Simulation summary

| compound | symmetry | experiment | method | result |
|---|---|---|---|---|
| YCuSnSe3 | Cmcm | - | DFT-r2SCAN | rate of change of the band gap with pressure -23.7 meV/GPa; calculated band gap volume deformation potential 1.24 eV; bulk modulus 52.1 GPa |
| chalcopyrite InAlAs2 | I-42d | - | r2SCAN+rVV10 | rate of change of the band gap with pressure 98.5 meV/GPa; calculated band gap volume deformation potential -6.77 eV; calculated direct band gap deformation potential ∂Eg,dir/∂ln V -6.77 eV; bulk modulus 68.7 GPa |
| BaZnO2 | Pnma | - | DFT-r2SCAN | rate of change of the band gap with pressure 27.1 meV/GPa; calculated band gap volume deformation potential -2.11 eV; calculated direct band gap deformation potential ∂Eg,dir/∂ln V -3.20 eV; bulk modulus 78.0 GPa |
| AgCoInF6 | P-31c | - | r2SCAN+U | rate of change of the band gap with pressure -95.7 meV/GPa; calculated band gap volume deformation potential 3.92 eV; calculated direct band gap deformation potential ∂Eg,dir/∂ln V 3.99 eV; logarithmic volume derivative of the magnetic moment 0.00; bulk modulus 41.0 GPa |
| La2AuScTe5 | Cmc2_1 | - | r2SCAN+rVV10 | rate of change of the band gap with pressure -33.7 meV/GPa; calculated band gap volume deformation potential 1.90 eV; calculated direct band gap deformation potential ∂Eg,dir/∂ln V 1.90 eV; bulk modulus 56.5 GPa |
| Al10Si2O19 | Pm | Al5SiO9.5 (alloy, mullite, Pbam): bulk modulus 171 GPa (single crystal, 298 K, derived from single-crystal elastic constants, Brillouin spectroscopy) | DFT-r2SCAN | rate of change of the band gap with pressure 23.7 meV/GPa; calculated band gap volume deformation potential -2.73 eV; calculated direct band gap deformation potential ∂Eg,dir/∂ln V -2.62 eV; bulk modulus 115 GPa |
| CsCdPO4 | P2_1 | - | DFT-r2SCAN | rate of change of the band gap with pressure 38.8 meV/GPa; calculated band gap volume deformation potential -1.07 eV; calculated direct band gap deformation potential ∂Eg,dir/∂ln V -1.56 eV; bulk modulus 27.7 GPa |
| Ni5HfO4(BO3)2 | Pnma | - | r2SCAN+U | rate of change of the band gap with pressure -4.4 meV/GPa; calculated band gap volume deformation potential 0.78 eV; logarithmic volume derivative of the magnetic moment 0.04; bulk modulus 177 GPa |
| Ba2SrCo2O6 | R-3m | - | r2SCAN+U | rate of change of the band gap with pressure -18.2 meV/GPa; calculated band gap volume deformation potential 1.06 eV; calculated direct band gap deformation potential ∂Eg,dir/∂ln V 1.08 eV; logarithmic volume derivative of the magnetic moment 0.02; bulk modulus 58.5 GPa |
| AlSiS3 | P-31m | - | r2SCAN+rVV10 | rate of change of the band gap with pressure -137 meV/GPa; calculated band gap volume deformation potential 3.81 eV; calculated direct band gap deformation potential ∂Eg,dir/∂ln V 3.77 eV; bulk modulus 27.9 GPa |
| Pd2As2O7 | C2/c | - | DFT-r2SCAN | rate of change of the band gap with pressure 39.8 meV/GPa; calculated band gap volume deformation potential -1.94 eV; calculated direct band gap deformation potential ∂Eg,dir/∂ln V -1.85 eV; bulk modulus 48.7 GPa |
| InAlF6 | P-31c | - | DFT-r2SCAN | rate of change of the band gap with pressure 41.6 meV/GPa; calculated band gap volume deformation potential -1.87 eV; bulk modulus 45.0 GPa |
| C10H7BrClNO | P-1 | - | r2SCAN+rVV10 | rate of change of the band gap with pressure -90.6 meV/GPa; calculated band gap volume deformation potential 1.04 eV; calculated direct band gap deformation potential ∂Eg,dir/∂ln V 0.05 eV; bulk modulus 11.5 GPa |
| C6H4N2S3 | Cc | - | r2SCAN+rVV10 | rate of change of the band gap with pressure -40.0 meV/GPa; calculated band gap volume deformation potential 0.50 eV; calculated direct band gap deformation potential ∂Eg,dir/∂ln V 0.44 eV; bulk modulus 12.5 GPa |
| NaBaBO3 | C2/m | - | DFT-r2SCAN | rate of change of the band gap with pressure 71.9 meV/GPa; calculated band gap volume deformation potential -5.02 eV; calculated direct band gap deformation potential ∂Eg,dir/∂ln V -5.02 eV; bulk modulus 69.8 GPa |
| Pb4Zr3TiO12 | Cm | - | DFT-r2SCAN | rate of change of the band gap with pressure -14.8 meV/GPa; calculated band gap volume deformation potential 1.81 eV; bulk modulus 122 GPa |
| Ca3SnTe4 | P4/mmm | - | r2SCAN+rVV10 | rate of change of the band gap with pressure -43.1 meV/GPa; calculated band gap volume deformation potential 1.85 eV; calculated direct band gap deformation potential ∂Eg,dir/∂ln V 1.85 eV; bulk modulus 42.8 GPa |
| SiS | Cmc2_1 | - | r2SCAN+rVV10 | rate of change of the band gap with pressure 50.9 meV/GPa; calculated band gap volume deformation potential -1.14 eV; calculated direct band gap deformation potential ∂Eg,dir/∂ln V -3.05 eV; bulk modulus 22.3 GPa |
| Cs2SnTe4 | Pnma | - | r2SCAN+rVV10 | rate of change of the band gap with pressure -56.0 meV/GPa; calculated band gap volume deformation potential 0.91 eV; calculated direct band gap deformation potential ∂Eg,dir/∂ln V 0.56 eV; bulk modulus 16.3 GPa |
| Mn5FeO12 | C2/m | - | r2SCAN+U+rVV10 | rate of change of the band gap with pressure -6.9 meV/GPa; calculated band gap volume deformation potential 0.30 eV; logarithmic volume derivative of the magnetic moment 0.11; bulk modulus 44.3 GPa |
| NaSnN | P6_3mc | - | r2SCAN+rVV10 | rate of change of the band gap with pressure 80.3 meV/GPa; calculated band gap volume deformation potential -4.72 eV; calculated direct band gap deformation potential ∂Eg,dir/∂ln V -4.35 eV; bulk modulus 58.8 GPa |
| Ca2ScNbO6 | C2/m | - | DFT-r2SCAN | rate of change of the band gap with pressure 15.1 meV/GPa; calculated band gap volume deformation potential -2.53 eV; calculated direct band gap deformation potential ∂Eg,dir/∂ln V -1.83 eV; bulk modulus 167 GPa |
| Sc6MoO12 | R-3 | - | DFT-r2SCAN | rate of change of the band gap with pressure 2.5 meV/GPa; calculated band gap volume deformation potential -0.45 eV; bulk modulus 179 GPa |
| CaIn2As2 | P6_3/mmc | - | r2SCAN+rVV10 | rate of change of the band gap with pressure 102 meV/GPa; calculated band gap volume deformation potential -5.66 eV; calculated direct band gap deformation potential ∂Eg,dir/∂ln V -5.66 eV; bulk modulus 55.3 GPa |